Computed values

TiO2 [I4/mmm] by r²SCAN → ab-plane effective electron mass 1.0 m0, effective electron mass in the c direction 0.42 m0; vs lab value: TiO2 (anatase, I41/amd): electron mass = 1 m_e (approximate), electron mass = 1 m_e (single crystal)
Ba2CaF6 [Immm] by r²SCAN → electron effective mass along the a axis 0.52 m0, effective electron mass in the c direction 0.54 m0, electron m* (∥ b) 0.58 m0
Li3Ni(BO3)2 [P-1] by r2SCAN+U → effective mass of electrons at an angle of 28° to the normal of the (100) plane 17 m0
ZrC5H5Br3 [P-1] by r2SCAN+rVV10 → effective electron mass at 7° to the [011] direction 9.0 m0, m_e* at 19° from a 31 m0, effective electron mass at 12° to the [11−1] direction 49 m0
VBrCl2 [P-1] by r2SCAN+U+rVV10 → effective electron mass at 16° to the [011] direction 40 m0
Tl3SrMn2Cl9 [P-3m1] by r2SCAN+U+rVV10 → ab-plane effective electron mass 0.55 m0, effective electron mass in the c direction 0.54 m0
Sr3B2N4 [P212121] by r²SCAN → effective electron mass in the c direction 0.45 m0, electron effective mass along the a axis 0.48 m0, electron m* (∥ b) 0.49 m0
PuICl2 [Cmcm] by r2SCAN+rVV10 → electron effective mass along the a axis 4.2 m0, electron m* (∥ b) 7.8 m0, effective electron mass in the c direction 25 m0
C12H30O24Sm2 [P-1] by r2SCAN+rVV10 → electron effective mass along the a axis 3.0 m0
KLi3Th2Se6 [C2/m] by r2SCAN+rVV10 → electron m* (∥ b) 0.56 m0, effective electron mass in the c direction 0.70 m0, effective mass of electrons normal to the (100) plane 16 m0
CsCdUI6 [P312] by r2SCAN+U → ab-plane effective electron mass 0.93 m0, effective electron mass in the c direction 1.9 m0
LaZnSbO [P4/nmm] by r²SCAN → ab-plane effective electron mass 0.13 m0, effective electron mass in the c direction 2.1 m0
Cs3PtO4 [I4/mmm] by r²SCAN → ab-plane effective electron mass 4.0 m0, effective electron mass in the c direction 20 m0
CsBaNbO4 [P21/m] by r2SCAN+rVV10 → electron m* (∥ b) 0.50 m0, effective mass of electrons normal to the (100) plane 0.53 m0, effective electron mass in the c direction 0.78 m0
PbCuPuS3 [P21/m] by r²SCAN → effective electron mass at 20° to the [101] direction 1.5 m0, effective electron mass at 10° to the [10−1] direction 5.3 m0, electron m* (∥ b) 6.8 m0
K2EuGeSe5 [P21/c] by r2SCAN+rVV10 → effective electron mass at 2° to the [101] direction 0.55 m0, electron m* (∥ b) 1.1 m0, effective electron mass at 14° to the [10−1] direction 1.4 m0